Ca4HgPb2 [R-3m] was studied in DFT-LDA, where its unit-cell volume (hexagonal axes) equals 617.0 Å³ and its number of atoms in the cell equals 21.
CePuCl6 [P-6] was studied in r2SCAN+U, where its unit-cell volume (8 atoms) equals 208.2 Å³.
Within PET-MAD-S 1.6 (machine-learned potential), OsRuAs4 [P2/m] is found to have a unit-cell volume (6 atoms) of 102.7 Å³.
Within HSE, Hf4TeO11 [P-1] is found to have a unit-cell volume (32 atoms) of 471.7 Å³.
Within PET-MAD-S 1.6 (machine-learned potential), α-tantalum hemicarbide is found to have a unit-cell volume (Z = 1) of 41.47 Å³ and a volume per atom of 13.82 Å³.
Pb2SnTiO6 [P4/mmm] was studied in GGA-PBE, where its unit-cell volume (10 atoms) equals 133.9 Å³.
Heusler LiAg2Sn [Fm-3m] was studied in PET-MAD-S 1.6 (machine-learned potential), where its unit-cell volume (Z = 4) equals 289.4 Å³.
CdSn3O4 [Amm2] was studied in PBE+D3(BJ), where its unit-cell volume equals 275.1 Å³ and its number of formula units Z equals 2.
YMnInO5 [Cm] was studied in r2SCAN+U, where its unit-cell volume (128 atoms) equals 1518 Å³ and its volume per atom equals 11.86 Å³.
TaNi3 [Fmmm] was studied in GGA-PBEsol, where its unit-cell volume (16 atoms) equals 190.4 Å³ and its volume per atom equals 11.90 Å³.
NiMoF6 [Fm-3m] was studied in r²SCAN, where its unit-cell volume (Z = 4) equals 489.0 Å³.
Within r2SCAN+rVV10, MgZr4N5 [I4/m] is found to have a unit-cell volume (Z = 2) of 233.8 Å³ and a volume per atom of 11.69 Å³.
CdPbS2 [R3m] was studied in vdW-DF-C09, where its unit-cell volume (hexagonal axes) equals 702.0 Å³ and its number of atoms in the cell equals 24.
Within HSE, cesium bismuth bromide [P-3m1] is found to have a unit-cell volume of 575.7 Å³ and a number of formula units Z of 1.
FeScAlVN4 [R3m] was studied in r²SCAN, where its unit-cell volume (hexagonal axes, 24 atoms) equals 246.7 Å³.
Within r2SCAN+D4, CdZn2O3 [Cc] is found to have a unit-cell volume of 311.7 Å³ and a number of atoms in the cell of 24.
Pd3In2S2 [R-3m] was studied in r²SCAN, where its unit-cell volume (hexagonal axes) equals 398.4 Å³, its number of atoms in the cell equals 21 and its volume per atom equals 18.97 Å³.
Within PET-MAD-S 1.6 (machine-learned potential), Zn3CdTe4 [P-43m] is found to have a unit-cell volume of 240.9 Å³ and a number of formula units Z of 1.
CaAlSiH [P3m1] was studied in PBEsol+D3, where its unit-cell volume (4 atoms) equals 65.99 Å³ and its volume per atom equals 16.50 Å³.
Within r²SCAN, La2Ni4Cu5 [Fmmm] is found to have a unit-cell volume of 688.2 Å³ and a number of atoms in the cell of 44.
Within PET-OMAD-S (machine-learned potential), Ag2HfS2Se [C2/m] is found to have a unit-cell volume (Z = 4) of 527.4 Å³ and a volume per atom of 21.97 Å³.
AgAlGeSe4 [I-4] was studied in r²SCAN, where its unit-cell volume equals 356.3 Å³ and its number of formula units Z equals 2.
GeGaBiSe [P3m1] was studied in HSE06+D3(BJ), where its unit-cell volume equals 106.7 Å³, its number of atoms in the cell equals 4 and its volume per atom equals 26.67 Å³.
Within r²SCAN, HfZrN2 [C2] is found to have a unit-cell volume of 282.8 Å³, a number of formula units Z of 6 and a volume per atom of 11.78 Å³.
MoCu2Ni [P4/mmm] was studied in GGA-PBEsol, where its unit-cell volume (Z = 1) equals 49.39 Å³.
Ba4PdSI2 [P2/m] was studied in r2SCAN+rVV10, where its unit-cell volume equals 308.9 Å³ and its number of formula units Z equals 1.
Within rev-vdW-DF2, Zr3SnS8 [Cm] is found to have a unit-cell volume of 549.2 Å³ and a number of formula units Z of 2.
Within r²SCAN, SrSn2Sb2 [R-3m] is found to have a unit-cell volume (hexagonal axes) of 492.0 Å³ and a number of formula units Z of 3.
tetragonal spinel MnV2O4 [I41/a] was studied in r2SCAN+U, where its unit-cell volume equals 310.5 Å³, its number of atoms in the cell equals 28 and its volume per atom equals 11.09 Å³.
Ti5AlSb3 [P63/mcm] was studied in r²SCAN, where its unit-cell volume (Z = 2) equals 322.2 Å³.
Re4Si7 [Cm] was studied in r2SCAN+D3, where its unit-cell volume (Z = 4) equals 594.0 Å³ and its volume per atom equals 13.50 Å³.
Zn2HgN6F6 [C2/m] was studied in r2SCAN+rVV10, where its unit-cell volume (Z = 2) equals 434.9 Å³.